Calculated properties

## ZnGaAlS4 [I-4]
MACE-MPA-0 (machine-learned potential) results
unit cell volume: 302.8 Å³
number of atoms in the cell: 14

## rhombohedral TlPN2 [R32, no. 155]
r²SCAN+rVV10 results
unit cell volume (hexagonal axes, Z = 6): 307.9 Å³

## Fe2O2(OH)Cl·H2O [P21]
DFT-PBE results
unit cell volume (20 atoms): 286.8 Å³

## cubic AgPo2 [Pa-3, no. 205]
DFT-r2SCAN results
unit cell volume (Z = 4): 373.4 Å³

## cubic Au [Fm-3m, no. 225]
PET-OMat-S (machine-learned potential) results
unit cell volume: 71.76 Å³
number of atoms in the cell: 4

## tetragonal BaMg3GeN4 [I4/m, no. 87]
DFT-r2SCAN results
unit cell volume (Z = 8): 978.5 Å³

## rhombohedral PbHgSSe [R3m, no. 160]
rev-vdW-DF2 results
unit cell volume (hexagonal axes, 12 atoms): 386.2 Å³

## monoclinic Li4Cu3O6 [Cm, no. 8]
DFT-r2SCAN results
unit cell volume (52 atoms): 526.8 Å³

## rhombohedral CdGaSbSe [R3m, no. 160]
SevenNet-l3i5 (machine-learned potential) results
unit cell volume (hexagonal axes): 358.4 Å³
number of formula units Z: 3

## WZ GaAs
GFN1-xTB (tight binding) results
unit cell volume: 96.31 Å³
number of atoms in the cell: 4

## tetragonal LiGaTe2 [P41212, no. 92]
r²SCAN+rVV10 results
unit cell volume (Z = 4): 491.5 Å³

## cubic Mn2MoGe [Fm-3m, no. 225]
DFT-PBEsol results
unit cell volume (Z = 4): 195.2 Å³

## Cs6BiSbSe6 [R3m]
DFT-r2SCAN results
unit cell volume (hexagonal axes, Z = 3): 1767 Å³

## Au2InAg2Sb [P-4m2]
SOGGA results
unit cell volume (6 atoms): 128.9 Å³

## monoclinic Pb4S3O [Pm, no. 6]
rVV10 results
unit cell volume: 212.1 Å³
number of atoms in the cell: 8
volume per atom: 26.51 Å³

## monoclinic YSc15SnSi15O56 [C2, no. 5]
DFT-r2SCAN results
unit cell volume: 1649 Å³
number of formula units Z: 2

## trigonal Ta2WSnS8 [P3m1, no. 156]
r²SCAN+rVV10 results
unit cell volume (Z = 1): 239.3 Å³

## rhombohedral TiTa3NbC5 [R3m, no. 160]
DFT-PBEsol results
unit cell volume (hexagonal axes, 30 atoms): 323.4 Å³
volume per atom: 10.78 Å³

## orthorhombic CoCuBC [Amm2, no. 38]
DFT-PBEsol results
unit cell volume (Z = 2): 64.28 Å³
volume per atom: 8.035 Å³

## monoclinic KTlS5 [Cm, no. 8]
MACE-MPA-0 (machine-learned potential) results
unit cell volume (14 atoms): 430.0 Å³

## monoclinic KScSnS4 [P21/m, no. 11]
DFT-PBE results
unit cell volume (14 atoms): 378.1 Å³
volume per atom: 27.01 Å³

## C4H5BrN2O [P-1]
r²SCAN+D3(BJ) results
unit cell volume (Z = 2): 282.9 Å³

## tetragonal Sc4TaRh5 [P4/mmm, no. 123]
DFT-r2SCAN results
unit cell volume: 164.7 Å³
number of atoms in the cell: 10

## SrCu2SiTe4 [I222]
DFT-HSE06 results
unit cell volume: 474.9 Å³
number of atoms in the cell: 16
volume per atom: 29.68 Å³

## orthorhombic Hf2Mn2Zn [Immm, no. 71]
vdW-DF-cx results
unit cell volume: 155.6 Å³
number of formula units Z: 2
volume per atom: 15.56 Å³

## rhombohedral YAgOTe [R-3m, no. 166]
AM05 results
unit cell volume (hexagonal axes): 486.4 Å³
number of atoms in the cell: 24
volume per atom: 20.27 Å³

## Sr2N2S [C2/c]
DFT-PBEsol results
unit cell volume (Z = 4): 394.1 Å³

## yavapaiite-type BaGeP2O8
DFT-r2SCAN results
unit cell volume: 313.0 Å³
number of atoms in the cell: 24

## monoclinic CuAs2O6 [C2/m, no. 12]
r²SCAN+U results
unit cell volume: 178.2 Å³
number of atoms in the cell: 18

## monoclinic SnSiO4 [Pc, no. 7]
DFT-PBEsol results
unit cell volume: 188.1 Å³
number of formula units Z: 2

## zinc-blende SnGe
PET-OMAD-S (machine-learned potential) results
unit cell volume: 228.1 Å³
number of formula units Z: 4

## Ba2CePtO6 [Fm-3m]
DFT-r2SCAN results
unit cell volume (40 atoms): 600.8 Å³